Q: What does r2SCAN + spin-orbit coupling give for In$_3$SiF$_7$ [Cm, monoclinic]?
A: The valence spin splitting is 3 meV and the conduction spin splitting is 2 meV.

Q: What does r2SCAN + spin-orbit coupling give for C$_3$H$_{11}$Br$_3$InNSi [P2$_1$/c, monoclinic]?
A: The valence spin splitting is 0.00 meV, the valence spin splitting coefficient α is 0.00 eV Å, the conduction spin splitting is 0.00 meV and the conduction spin splitting coefficient α is 0.00 eV Å.

Task: estimate the r2SCAN + spin-orbit coupling result for Ba2Se3S [P1].
Answer: valence spin splitting 1 meV and conduction spin splitting 2 meV

Q: What does r2SCAN + spin-orbit coupling give for ZnNa$_2$Cs$_2$As$_2$ [R-3m, rhombohedral]?
A: The valence spin splitting is 0.00 meV, the valence spin splitting coefficient α is 0.00 eV Å, the conduction spin splitting is 0.00 meV and the conduction spin splitting coefficient α is 0.00 eV Å.

Task: estimate the r2SCAN + spin-orbit coupling result for CsNH$_2$ [P1, triclinic].
Answer: valence spin splitting 0.00 meV, valence spin splitting coefficient α 0.06 eV Å, conduction spin splitting 0.00 meV and conduction spin splitting coefficient α 0.06 eV Å

Task: estimate the r2SCAN + spin-orbit coupling result for C$_{11}$H$_{14}$Cl$_3$NO$_3$ [P2$_1$, monoclinic].
Answer: valence spin splitting 0.00 meV and conduction spin splitting 0.00 meV

Q: What does r2SCAN + spin-orbit coupling give for FeAsS [P21/c]?
A: The valence spin splitting is 0.00 meV, the valence spin splitting coefficient α is 0.00 eV Å, the conduction spin splitting is 0.00 meV and the conduction spin splitting coefficient α is 0.00 eV Å.

Task: estimate the r2SCAN + spin-orbit coupling result for PS2F [Pnna].
Answer: valence spin splitting 0.00 meV, valence spin splitting coefficient α 0.00 eV Å, conduction spin splitting 0.00 meV and conduction spin splitting coefficient α 0.00 eV Å

Task: estimate the r2SCAN + spin-orbit coupling result for Ga$_2$Ge$_2$O$_7$ [P2$_1$/c, monoclinic].
Answer: valence spin splitting 0.00 meV, valence spin splitting coefficient α 0.00 eV Å, conduction spin splitting 0.00 meV and conduction spin splitting coefficient α 0.00 eV Å

Task: estimate the r2SCAN + spin-orbit coupling result for MgAg$_2$F$_4$ [I4/mmm, tetragonal].
Answer: valence spin splitting 0.00 meV, valence spin splitting coefficient α 0.00 eV Å, conduction spin splitting 0.00 meV and conduction spin splitting coefficient α 0.00 eV Å

Q: What does r2SCAN + spin-orbit coupling give for V2O5 [Cmcm]?
A: The valence spin splitting is 0.00 meV, the valence spin splitting coefficient α is 0.00 eV Å, the conduction spin splitting is 0.00 meV and the conduction spin splitting coefficient α is 0.00 eV Å.

Task: estimate the r2SCAN + spin-orbit coupling result for C$_5$H$_8$O$_5$Zn [P2$_1$/c, monoclinic].
Answer: valence spin splitting 0.00 meV, valence spin splitting coefficient α 0.00 eV Å, conduction spin splitting 0.00 meV and conduction spin splitting coefficient α 0.00 eV Å

Q: What does r2SCAN + spin-orbit coupling give for Y$_2$CaSe$_4$ [Pnma, orthorhombic]?
A: The valence spin splitting is 0.00 meV, the valence spin splitting coefficient α is 0.00 eV Å, the conduction spin splitting is 0.00 meV and the conduction spin splitting coefficient α is 0.00 eV Å.

Task: estimate the r2SCAN + spin-orbit coupling result for Rb2TiCl2F4 [C2/m].
Answer: valence spin splitting 0.00 meV, valence spin splitting coefficient α 0.00 eV Å, conduction spin splitting 0.00 meV and conduction spin splitting coefficient α 0.00 eV Å

Q: What does r2SCAN + spin-orbit coupling give for CsTl$_3$Se$_2$O$_6$ [P-3, trigonal]?
A: The valence spin splitting is 0.00 meV, the valence spin splitting coefficient α is 0.00 eV Å, the conduction spin splitting is 0.00 meV and the conduction spin splitting coefficient α is 0.00 eV Å.

Q: What does r2SCAN + spin-orbit coupling give for CaBi2S4 [Cmcm]?
A: The valence spin splitting is 0.00 meV, the valence spin splitting coefficient α is 0.00 eV Å, the conduction spin splitting is 0.00 meV and the conduction spin splitting coefficient α is 0.00 eV Å.

Q: What does r2SCAN + spin-orbit coupling give for LaSO$_4$Cl [P2$_1$/c, monoclinic]?
A: The valence spin splitting is 0.00 meV, the valence spin splitting coefficient α is 0.00 eV Å, the conduction spin splitting is 0.00 meV and the conduction spin splitting coefficient α is 0.00 eV Å.

Task: estimate the r2SCAN + spin-orbit coupling result for SrTe$_2$O$_5$ [P2$_1$/c, monoclinic].
Answer: valence spin splitting 0.00 meV, valence spin splitting coefficient α 0.00 eV Å, conduction spin splitting 0.00 meV and conduction spin splitting coefficient α 0.00 eV Å

Q: What does r2SCAN + spin-orbit coupling give for C8H5NO4 [Pna21]?
A: The valence spin splitting is 0.00 meV and the conduction spin splitting is 0.00 meV.

Task: estimate the r2SCAN + spin-orbit coupling result for ThBeLaN$_3$ [P2$_1$/m, monoclinic].
Answer: valence spin splitting 0.00 meV, valence spin splitting coefficient α 0.00 eV Å, conduction spin splitting 0.00 meV and conduction spin splitting coefficient α 0.00 eV Å

Task: estimate the r2SCAN + spin-orbit coupling result for Bi3Se2S2Cl [C2/m].
Answer: valence spin splitting 0.00 meV, valence spin splitting coefficient α 0.00 eV Å, conduction spin splitting 0.00 meV and conduction spin splitting coefficient α 0.00 eV Å

Q: What does r2SCAN + spin-orbit coupling give for Ba$_2$PoO [P4/nmm, tetragonal]?
A: The valence spin splitting is 0.00 meV, the valence spin splitting coefficient α is 0.00 eV Å, the conduction spin splitting is 0.00 meV and the conduction spin splitting coefficient α is 0.00 eV Å.

Q: What does r2SCAN + spin-orbit coupling give for C$_4$H$_7$N$_8$NaO$_3$ [P-1, triclinic]?
A: The valence spin splitting is 0.00 meV, the valence spin splitting coefficient α is 0.00 eV Å, the conduction spin splitting is 0.00 meV and the conduction spin splitting coefficient α is 0.00 eV Å.

Q: What does r2SCAN + spin-orbit coupling give for Sr$_3$GeTe$_4$ [Pmn2$_1$, orthorhombic]?
A: The valence spin splitting is 120 meV and the conduction spin splitting is 0.00 meV.